sphalerite (zinc sulphide) was studied in MS-PBEl, where its unit cell volume (Z = 4) equals 161.4 Å³ and its volume per atom equals 20.18 Å³.
tetragonal LuCoF6 (lutetium cobalt fluoride) in P42/mcm was studied in PBE+U, where its unit cell volume equals 187.4 Å³ and its number of atoms in the cell equals 16.
tetragonal Pb2BiNbO6 (lead bismuth niobium oxide) in P4/mmm was studied in PBEsol, where its unit cell volume equals 149.6 Å³ and its number of formula units Z equals 1.
rhombohedral V3InO6 (vanadium indium oxide) in R3 was studied in MACE-MPA-0 (machine-learned potential) (remark: doubtful), where its unit cell volume (hexagonal axes) equals 737.3 Å³ and its number of atoms in the cell equals 30.
Within PET-OMat-S (machine-learned potential), monoclinic Li2CdSnSe2Te2 in C2 is found to have a unit cell volume of 481.4 Å³, a number of atoms in the cell of 16 and a volume per atom of 30.08 Å³.
orthorhombic copper germanium telluride in Imm2 was studied in r2SCAN, where its unit cell volume equals 321.7 Å³, its number of formula units Z equals 2 and its volume per atom equals 26.81 Å³.
Within rev-vdW-DF2, rhombohedral LaCdGeI in R-3m is found to have a unit cell volume (hexagonal axes, Z = 6) of 754.0 Å³.
orthorhombic iron tetrafluoride in P21212 was studied in r2SCAN+U, where its unit cell volume (10 atoms) equals 123.1 Å³.
CsAcSSe in R3m was studied in LAK, where its unit cell volume (hexagonal axes, Z = 3) equals 456.2 Å³.
cubic NiZn3 intermetallic in Pm-3m was studied in r2SCAN, where its unit cell volume equals 50.24 Å³ and its number of atoms in the cell equals 4.
Within PBEsol, hexagonal Pt2SSe in P-6m2 is found to have a unit cell volume of 69.15 Å³, a number of formula units Z of 1 and a volume per atom of 17.29 Å³.
tetragonal ZnMoS4 (zinc molybdenum sulfide) in I-4 was studied in r2SCAN, where its unit cell volume (12 atoms) equals 296.6 Å³ and its volume per atom equals 24.72 Å³.
Within optPBE-vdW, CsLiCl2 in P4/nmm is found to have a unit cell volume of 230.6 Å³ and a number of formula units Z of 2.
AlB2-type ZrB2 in P6/mmm was studied in LAK, where its unit cell volume (Z = 1) equals 31.41 Å³.
Within PET-OMat-S (machine-learned potential), Sc3RuGa2Al3 in P-62m is found to have a unit cell volume of 160.6 Å³ and a number of atoms in the cell of 9.
tetragonal NbNi5Cu2 intermetallic in I4/mmm was studied in r2SCAN, where its unit cell volume (16 atoms) equals 183.7 Å³.
Within PBEsol, monoclinic SnSi2O6 in C2 is found to have a unit cell volume of 254.2 Å³ and a number of atoms in the cell of 18.
tetragonal PdNiSi (palladium nickel silicide) in P4/nmm was studied in r2SCAN, where its unit cell volume equals 75.50 Å³, its number of atoms in the cell equals 6 and its volume per atom equals 12.58 Å³.
rhombohedral Mn3SbON3 in R3m was studied in SCAN, where its unit cell volume (hexagonal axes) equals 318.0 Å³, its number of formula units Z equals 3 and its volume per atom equals 13.25 Å³.
Within r2SCAN, tetragonal Pt4Pd6LiAu intermetallic in I4/mmm is found to have a unit cell volume (24 atoms) of 360.4 Å³.
orthorhombic PbMgSSe in Pmm2 was studied in PET-OMat-S (machine-learned potential), where its unit cell volume (4 atoms) equals 106.7 Å³ and its volume per atom equals 26.68 Å³.
hexagonal SnSi2 (tin silicide) in P6/mmm was studied in PBEsol, where its unit cell volume (3 atoms) equals 57.93 Å³.
tetragonal WV2MoO10 (tungsten vanadium molybdenum oxide) in P-4 was studied in PBEsol, where its unit cell volume equals 192.3 Å³ and its number of formula units Z equals 1.
Within HSE06, monoclinic Pb7Bi4Se13 (lead bismuth selenide) in C2/m is found to have a unit cell volume of 1423 Å³, a number of formula units Z of 2 and a volume per atom of 29.64 Å³.
orthorhombic disilicon dinitride oxide in Cmc21 was studied in PBE, where its unit cell volume (20 atoms) equals 243.5 Å³ and its volume per atom equals 12.18 Å³.
Within r2SCAN+rVV10, monoclinic CaNb2N4 (calcium niobium nitride) in Pc is found to have a unit cell volume of 192.9 Å³ and a number of atoms in the cell of 14.
triclinic AgCd2AlSe4 (silver cadmium aluminum selenide) in P1 was studied in PET-OMat-S (machine-learned potential), where its unit cell volume equals 221.5 Å³, its number of formula units Z equals 1 and its volume per atom equals 27.69 Å³.
monoclinic V5Pd7 intermetallic in C2/m was studied in PET-MAD-S 1.6 (machine-learned potential), where its unit cell volume (Z = 2) equals 336.9 Å³ and its volume per atom equals 14.04 Å³.
orthorhombic Fe3Al2Si4 (iron aluminum silicide) in Cmcm was studied in PBE, where its unit cell volume (Z = 4) equals 450.0 Å³ and its volume per atom equals 12.50 Å³.
tetragonal InAsAl2N4 in P-42m was studied in PBEsol, where its unit cell volume equals 101.6 Å³ and its number of atoms in the cell equals 8.
Within r2SCAN, B2 RuAl in Pm-3m is found to have a unit cell volume (2 atoms) of 26.54 Å³.
triclinic Na2LiPr3Cl12 (sodium lithium praseodymium chloride) in P1 was studied in r2SCAN+rVV10, where its unit cell volume equals 416.2 Å³ and its number of atoms in the cell equals 18.